First-principles data

| compound | space group | method | remark | formation energy per atom [eV/atom] |
|---|---|---|---|---|
| Hf3Ta2CrN6 | P3m1 | SOGGA | - | -1.41 |
| triclinic RaPuO4(OH)·H2O | P-1, triclinic | DFT (r2SCAN) | - | -2.05 |
| tetragonal SnCo2Ti2Te | I-42d, tetragonal | DFT (r2SCAN) | - | -0.55 |
| tetragonal TiMgCdSe4 | I-4, tetragonal | DFT (r2SCAN) | - | -1.07 |
| WMo3P6Sb2 | Cm | DFT-LDA | doubtful: it includes the strain energy of another functional's geometry | -0.37 |
| Ba2YbAmO6 | C2/m | DFT (r2SCAN) | - | -3.10 |
| rhombohedral NbS2H | R3m, rhombohedral | PET-MAD-S 1.6+D3(BJ) (machine-learned potential) | - | -0.99 |
| tetragonal PdNi2Si2 | P4/mbm, tetragonal | GAM | - | -0.90 |
| monoclinic ordered Mg0.5Zn0.25Cd0.25S | Cm, monoclinic | DFT (PBEsol) | - | -1.05 |
| monoclinic ZnCu3Y2 | Cm, monoclinic | hybrid DFT (HSE06) | doubtful: it includes the strain energy of another functional's geometry | -0.28 |
| orthorhombic ordered WS0.5Se1.5 | Pmm2, orthorhombic | rVV10 | - | -0.57 |
| orthorhombic CuNiPdSb | Pmmm, orthorhombic | N12 | - | -0.29 |
| monoclinic Sm2CeRb2Se6 | C2/m, monoclinic | r2SCAN+rVV10 | - | -1.96 |
| B2 CdLa | - | DFT (r2SCAN) | - | -0.37 |
| hexagonal InV2N | P6_3/mmc, hexagonal | SevenNet-0 (machine-learned potential) | - | -0.62 |
| monoclinic SnZnNa2Se2S2 | C2, monoclinic | DFT (r2SCAN) | - | -0.91 |